Calculated properties

With r2SCAN+rVV10, we obtain for amorphous Si85N15 at 2.255 g/cm³ (remark: a learned potential made the glass) a calculated pressure of -4.1 GPa.

With r2SCAN+rVV10, we obtain for amorphous Si46C25N19H10 at 2.580 g/cm³ (remark: a learned potential made the glass) a calculated pressure of -7.7 GPa.

Calculations on amorphous Si58H42 at 1.776 g/cm³ with r2SCAN+rVV10 (remark: a learned potential made the glass) yield a calculated pressure of 1.1 GPa.